First-principles data

crystal, symmetry, system, method, remark, result
LaO6PdSb, P312, "H interstitial defect, at the chemical potentials of the host's decomposition phases", r2SCAN with HSE06 band edges, -, defect formation energy at the valence band maximum (q = +1) -1.42 eV; defect formation energy at the valence band maximum (q = 0) 0.94 eV; defect formation energy at the valence band maximum (q = -1) 4.04 eV
CaH2P2O7, C2/c, "interstitial Ca, in the growth that favours it most", r2SCAN with HSE06 band edges, further charges may be stable, defect formation energy at the valence band maximum (q = +2) -3.69 eV; defect formation energy at the valence band maximum (q = 0) 6.01 eV
NOS2Y3, C2/m, "Mg incorporated on the Y sublattice, 4i site, fractional coordinates 0.2, 0, 0.67, growth regime where this defect forms most readily", r2SCAN with HSE06 band edges, further charges may be stable, defect formation energy at the valence band maximum (q = 0) 2.30 eV; defect formation energy at the valence band maximum (q = -1) 3.10 eV
CdCu2S4Si, Pmn21, "P incorporated on the Si sublattice, at the defect's most favorable μ limit", r2SCAN with HSE06 band edges, further charges may be stable, defect formation energy at the valence band maximum (q = +1) -0.21 eV; defect formation energy at the valence band maximum (q = 0) 1.52 eV; defect formation energy at the valence band maximum (q = -1) 3.17 eV
rutile GeO2, P42/mnm, "F on O's site, in the growth that favours it most", r2SCAN with HSE06 band edges, -, defect formation energy at the valence band maximum (q = +1) -2.16 eV; defect formation energy at the valence band maximum (q = 0) 1.55 eV
Suzuki-type CdCl8Na6, -, "Na-on-Cd antisite, at the defect's most favorable μ limit", r2SCAN with HSE06 band edges, further charges may be stable, defect formation energy at the valence band maximum (q = 0) 1.48 eV; defect formation energy at the valence band maximum (q = -1) 3.28 eV
lithium hafnate, C2/c, "interstitial O, at the defect's most favorable μ limit", r2SCAN with HSE06 band edges, -, defect formation energy at the valence band maximum (q = +2) 1.35 eV; defect formation energy at the valence band maximum (q = +1) 1.68 eV; defect formation energy at the valence band maximum (q = 0) 2.39 eV; defect formation energy at the valence band maximum (q = -1) 5.41 eV; defect formation energy at the valence band maximum (q = -2) 8.88 eV
CdSO4·H2O, P21/c, "Li interstitial defect, at the defect's most favorable μ limit", r2SCAN with HSE06 band edges, further charges may be stable, defect formation energy at the valence band maximum (q = +1) -2.12 eV; defect formation energy at the valence band maximum (q = 0) 2.36 eV; defect formation energy at the valence band maximum (q = -1) 8.34 eV